First-principles data

- orthorhombic MgCdGeSe4 (Pnma): r²SCAN total spin moment 0.00 μB/formula unit
- YMoGe (P4/nmm): HSE06 total magnetic moment 0.47 μB/formula unit